trigonal ordered Al₀.₂₅Ga₀.₇₅P (P3m1) by DFT-PBEsol → lowest zone-center optical phonon frequency (negative if imaginary) 63.15 cm-1
trigonal WRbCsF₆ (P3m1) by hybrid DFT (HSE06) → lowest zone-center optical phonon frequency (negative if imaginary) -281.2 cm-1
Cu12Sn3Sb (Fmm2) by PET-MAD-S 1.6 (machine-learned potential) → lowest zone-center optical phonon frequency (negative if imaginary) 62.74 cm-1
orthorhombic ordered In₀.₂₅Ga₀.₇₅As (Pmm2) by DFT (r2SCAN) → lowest zone-center optical phonon frequency (negative if imaginary) 58.45 cm-1, directionally averaged lattice thermal conductivity κ_L at 300 K 21.87 W m-1 K-1, isotropic average of the lattice thermal conductivity tensor at 300 K in the absence of isotopic disorder 22.08 W m-1 K-1
triclinic Ta₂BiInO₈ (P1̄), -0.8% biaxial strain parallel to (001) by MACE-MPA-0 (machine-learned potential) → lowest zone-center optical phonon frequency (negative if imaginary) 50.93 cm-1
tetragonal Bi₃GaZr₂ (P4̄m2) by DFT-PBEsol → lowest zone-center optical phonon frequency (negative if imaginary) 63.42 cm-1
trigonal InZrHfN (P3̄m1) by MACE-MPA-0 (machine-learned potential) → lowest zone-center optical phonon frequency (negative if imaginary) 49.90 cm-1
cubic Sn₂Ag (Fm3̄m) by DFT (LDA) → lowest zone-center optical phonon frequency (negative if imaginary) 99.10 cm-1